First-principles data

HSE06 run on monoclinic HfO2 (P2_1/c, No. 14), Ca incorporated on the Hf sublattice neighboring W incorporated on the Hf sublattice (CaHf–WHf) (remark: the host may rearrange around Ca_Hf–W_Hf(+3); the host may rearrange around Ca_Hf–W_Hf(+2)) finished: trap level E_t − E_v (3+/2+) = 0.22 eV, trap depth E_c − E_t (3+/2+) = 5.47 eV
HSE06 run on ordered GaSb0.75As0.25 (P-43m, No. 215), Ga vacancy defect (VGa) (remark: further charges may be stable) finished: trap level E_t − E_v (+/−) = 0.16 eV, trap depth E_c − E_t (+/−) = 0.31 eV, trap level E_t − E_v (−/2−) = 0.29 eV, trap depth E_c − E_t (−/2−) = 0.17 eV
HSE06 run on AgInSeS (Cc, No. 9), Sr incorporated on the Ag sublattice (SrAg) finished: trap level E_t − E_v (+/0) = 1.21 eV, trap depth E_c − E_t (+/0) = 0.01 eV
r²SCAN with HSE06 band edges run on monoclinic NaSbS2, antisite S on the Sb sublattice (SSb) (remark: further charges may be stable) finished: trap level E_t − E_v (+/−) = 0.15 eV, trap depth E_c − E_t (+/−) = 1.42 eV
r²SCAN with HSE06 band edges run on chalcopyrite BeSnP2, P vacancy defect (VP) finished: trap level E_t − E_v (+/0) = 0.67 eV, trap depth E_c − E_t (+/0) = 0.97 eV, trap level E_t − E_v (0/−) = 1.17 eV, trap depth E_c − E_t (0/−) = 0.47 eV
r²SCAN with HSE06 band edges run on Cu2ZnSiTe2S2 (C2, No. 5), Te vacancy defect (VTe) finished: trap level E_t − E_v (2+/0) = 0.27 eV, trap depth E_c − E_t (2+/0) = 1.51 eV
r²SCAN with HSE06 band edges run on Bi6MgO8(SO4)2 (C2, No. 5), Bi vacancy defect (VBi), Wyckoff position 4c at (0.16, 0.58, 0.99) finished: trap level E_t − E_v (2+/+) = 0.95 eV, trap depth E_c − E_t (2+/+) = 3.35 eV, trap level E_t − E_v (+/0) = 1.04 eV, trap depth E_c − E_t (+/0) = 3.26 eV, trap level E_t − E_v (2−/3−) = 1.70 eV, trap depth E_c − E_t (2−/3−) = 2.60 eV
PBE0 run on α-quartz SiO2 (P3_221, No. 154), Ga incorporated on the Si sublattice neighboring N incorporated on the O sublattice (GaSi–NO) finished: trap level E_t − E_v (+/0) = 2.25 eV, trap level E_t − E_v (0/−) = 3.34 eV, trap level E_t − E_v (−/2−) = 5.84 eV
HSE06 run on monoclinic ZrO2 (P2_1/c, No. 14), Mg incorporated on the Zr sublattice neighboring Sr incorporated on the Zr sublattice (MgZr–SrZr) (remark: the host may rearrange around Mg_Zr–Sr_Zr(-2)) finished: trap level E_t − E_v (2−/4−) = 2.23 eV, trap depth E_c − E_t (2−/4−) = 2.98 eV
r²SCAN+rVV10 with HSE06 band edges run on Mg3Te2Se (Cc), Te on Se's site finished: trap level E_t − E_v (+/0) = 0.14 eV, trap depth E_c − E_t (+/0) = 3.06 eV
r2SCAN run on β-Si3N4 (P6_3/m, No. 176), B incorporated on the Si sublattice neighboring Hf incorporated on the Si sublattice (BSi–HfSi) (remark: some electrons of B_Si–Hf_Si(-2) may be the host's own; some electrons of B_Si–Hf_Si(-3) may be the host's own) finished: trap level E_t − E_v (2−/3−) = 4.86 eV
r²SCAN with HSE06 band edges run on BaCuScS3 (Cmcm, No. 63), Mg incorporated on the Sc sublattice (MgSc) finished: trap level E_t − E_v (0/−) = 0.03 eV, trap depth E_c − E_t (0/−) = 1.74 eV
HSE06 run on scheelite-type BaMoO4 (I41/a), O vacancy finished: trap level E_t − E_v (2+/0) = 3.59 eV, trap depth E_c − E_t (2+/0) = 2.00 eV, trap level E_t − E_v (0/−) = 5.48 eV, trap depth E_c − E_t (0/−) = 0.11 eV
HSE06 run on BeZnSi2As4 (I-4, No. 82), Li incorporated on the Zn sublattice (LiZn) finished: trap level E_t − E_v (0/−) = 0.05 eV, trap depth E_c − E_t (0/−) = 1.71 eV
r²SCAN with HSE06 band edges run on okayamalite (Ca2SiB2O7), B vacancy defect (VB) (remark: further charges may be stable) finished: trap level E_t − E_v (2+/+) = 0.18 eV, trap depth E_c − E_t (2+/+) = 7.54 eV, trap level E_t − E_v (+/0) = 1.65 eV, trap depth E_c − E_t (+/0) = 6.07 eV, trap level E_t − E_v (0/−) = 2.08 eV, trap depth E_c − E_t (0/−) = 5.65 eV
r²SCAN+rVV10 with HSE06 band edges run on ordered Mg0.5Cd0.5Se (R3m, No. 160), Dy incorporated on the Cd sublattice (DyCd) (remark: 4f levels left out) finished: trap level E_t − E_v (+/0) = 2.27 eV, trap depth E_c − E_t (+/0) = 0.04 eV